At the r2SCAN level, the Mössbauer signal from 57Fe nuclei in Ta$_2$Fe$_5$SiB$_2$ (P4/mbm, #127) shows a mean IS (rel. to alpha-iron) of -0.02 mm/s.

At the r2SCAN level, the 57Fe Mössbauer parameters of TbFe4Al9Si6 (P4_2/nmc) shows a mean IS (rel. to alpha-iron) of 0.13 mm/s.